First-principles data

formula & symmetry & case & theory & remark & surface energy σ [J/m^2] & experimental value \\
\hline
Cs2HgI4(001) surface & No. 11 & top layer Cs, then I & r2SCAN+rVV10 & - & 0.16 & - \\
CsCrTe2(11-20) surface & No. 166 & d_slab = 4.1 Å & PBEsol & - & 0.26 & - \\
TiO2(212) surface & No. 137 & - & r²SCAN & - & 0.93 & TiO2 (rutile, P42/mnm): mean surface energy = 2.2 J/m² (calorimetry) \\
tetragonal CsAuI3 perovskite & I4/mmm & (112) surface, ending in I over I and Cs2Au2I2 & r2SCAN+rVV10 & - & 0.20 & - \\
Ti2Ge(11-20) surface & No. 194 & - & r²SCAN & - & 1.74 & - \\
GaO(001) surface & No. 92 & d_slab = 11.2 Å & vdW-DF & doubtful: it includes the strain energy of another functional's geometry & 1.44 & - \\
Cs2MgI4(100) surface & No. 139 & d_slab = 14.5 Å & r²SCAN & - & 0.13 & - \\
Co2NiCu(11-20) surface & No. 160 & d_slab = 6.2 Å & EAM (force field) & - & 2.07 & - \\
CsMgBe3F9(30-32) surface & No. 188 & - & r²SCAN & - & 0.65 & - \\
Fe2GaAl(011) surface & No. 47 & - & r²SCAN & - & 1.53 & - \\
Sr4PtO6(11-20) surface & No. 167 & top layer 2 Sr, then 2 O & r²SCAN & - & 0.92 & - \\
In2PSb(010) surface & No. 8 & d_slab = 10.9 Å & PET-OMat-S (machine-learned potential) & - & 0.40 & - \\
Hf4Ta3(0001) surface & No. 191 & - & r²SCAN & - & 1.97 & - \\
RhPt2Ni2Al5(110) surface & No. 123 & d_slab = 8.3 Å & PET-OMat-S (machine-learned potential) & - & 1.34 & - \\
HfTa11Si24(100) surface & No. 5 & - & r²SCAN & - & 2.32 & - \\
ThPt12(100) surface & No. 139 & - & PBEsol & - & 1.72 & - \\